1. triclinic B5P2AsSb2 (No. 1), P1 order with 56% unlike pairs: DFT-LDA (remark: doubtful: it includes the strain energy of another functional's geometry) ΔE relative to the C2 configuration 7.107 meV atom⁻¹
2. triclinic As2SO2 (No. 1), P1 order with 44% unlike pairs: SevenNet-l3i5+D3(BJ) (machine-learned potential) ΔE relative to the C2 configuration -13.91 meV atom⁻¹